Simulation summary

Task: estimate the r2SCAN+rVV10 result for BaPtAs [P-6m2, #187].
Answer: interband ε2 (3 eV) 4.0 and interband ε2 (5 eV) 6.2